r²SCAN predicts that fluorite-type NbH2 has a reflectance at 450 nm of 51 %, a reflectance at 550 nm of 44 %, a reflectance at 633 nm of 49 % and a reflectance at 650 nm of 50 %.

r²SCAN predicts that the Fr-Zn-Bi compound FrZnBi in P-6m2 has a ΔEf of -0.34 eV per atom.

r2SCAN+rVV10 predicts that H2 I1 Li1 Se1 in Pmma has an average Bader volume per Li atom of 4.1 Å3, an average Bader volume per H atom of 7.3 Å3, an average Bader volume per Se atom of 34.1 Å3 and an average Bader volume per I atom of 50.7 Å3.

r2SCAN+rVV10 predicts that BaSr2SbN in P4/mmm has a G of 37.1 GPa, a Young's modulus E of 88.7 GPa, a lateral contraction ratio ν of 0.19, a ρ_calc of 5.06 g/cm3, a modulus of hydrostatic compression of 48.2 GPa and a universal anisotropy index A^U of 0.16.

GGA-PBEsol gives Mn9Cd3CN2 in P-3m1 a net spin moment of 1.01 Bohr magnetons per atom.

HSE predicts that the (010) surface of magnesium gallium fluoride MgGaF5 in C2221 (terminated by half a layer of F, with Ga beneath, from the bulk band edges) has a surface electron affinity (EA) of 5.18 eV.

r²SCAN predicts that the yttrium magnesium oxide Y2Mg2O5 in Pnnm has a ρ_calc of 4.31 g/cm3, an energy above the convex hull of competing phases of 102 meV per atom and an E_coh of 6.24 eV per atom.

r²SCAN predicts that the Y-Ru-Pt-Al compound Y2RuPt3Al4 in P-4m2 has a real part of the relative permittivity at 633 nm of -3.3 and a dielectric loss factor ε″ at 633 nm wavelength of 19.